Simulation summary

r2SCAN run on Mn3Sn2 (Pnma) finished: modulus of rigidity = 54 GPa, modulus of elasticity in tension = 129 GPa
HSE06+D3 run on S (Cmme) finished: lowest optical phonon frequency at Γ (imaginary shown as negative) = -34.83 cm^-1
r2SCAN run on Ge7Mn2Y3 (P2/m), neutral antisite yttrium on the manganese sublattice, 24-atom host supercell, chemical potentials taken from the elemental phases (remark: doubtful) finished: formation energy = -0.04 eV
PBEsol+D3(BJ) run on Al3GeLa2 (Pmm2) finished: atomic volume = 22.9 Å3/atom
r2SCAN run on Mn3Fe2Si3 (P63/mcm), (11-22) surface finished: electron work function = 4.29 eV
r²SCAN + SOC run on CsMnScSe3 (Cmcm) finished: MAE per unit volume = 0.16 MJ/m³, anisotropy energy E_ani = 0.17 meV per magnetic atom
r²SCAN+rVV10 shifted to the HSE06 gap run on InNaTe (Cmcm) finished: refractive index along the a axis at 589 nm = 3.27, refractive index along the b axis at 589 nm = 3.31, refractive index nc at 589 nm = 1.50
PBEsol run on CCoFe (P2_12_12), 2/2 superlattice finished: mean nearest-neighbour (NN) distance of iron for a coordination number of 3 = 1.895 angstrom